{"formula": "CsCoCl3·2H2O(1 0 0) slab", "sg": "Pcca, No. 54", "case": "a half layer of CsCl termination above H", "xc": "r²SCAN+U", "surface energy [J/m²]": 0.24}
{"formula": "FrLiZnPo2", "sg": "I-4m2", "xc": "r²SCAN+rVV10", "volume [Å³ per atom]": 33.7}
{"formula": "Ti6Os7Al16", "sg": "Fm-3m", "xc": "DFT (r2SCAN)", "bulk modulus [GPa]": 165}
{"formula": "SrCoSi", "sg": "P4/nmm", "case": "(100) surface, 7.7 Å film", "xc": "HSEsol", "density of states within about 0.2 eV of the Fermi level [states/eV per atom]": 0.680}
{"formula": "V2Ba2O7", "sg": "P-1, No. 2", "case": "T/K = 600", "xc": "DFT (r2SCAN)", "lattice thermal conductivity [W/(m K)]": 0.78, "isotopically pure lattice thermal conductivity [W/(m K)]": 0.78, "lattice thermal conductivity in 100 nm grains [W/(m K)]": 0.75, "lattice thermal diffusivity [mm²/s]": 0.34, "isochoric heat capacity [MJ/(m³ K)]": 2.31, "heat capacity weighted anharmonic linewidth percent of frequency": 7.6}
{"formula": "4H-SiC", "sg": "P63mc", "case": "interstitial Si", "xc": "hybrid DFT (HSE06)", "remark": "further charges may be stable", "transition level above valence band (+4/+2) [eV]": 1.18, "transition level below conduction band (+4/+2) [eV]": 1.96, "transition level above valence band (+2/0) [eV]": 2.49, "transition level below conduction band (+2/0) [eV]": 0.65}
{"formula": "2H-WS2", "sg": "P63/mmc", "case": "vacancy of W next to a vacancy of W", "xc": "hybrid DFT (HSE06)", "binding energy (positive if they attract) (v_W(0) + v_W(0) → v_W–v_W(0)) [eV]": 2.57}
{"formula": "pyrochlore-type Sc2Si2O7", "case": "vacancy on the oxygen sublattice (VO), frac. coords [0.43, 0.12, 0.12], Wyckoff symbol 48f", "xc": "r²SCAN with HSE06 band edges", "remark": "further charges may be stable", "emission width at 300 K (hole capture at charge +1) [eV]": 0.85}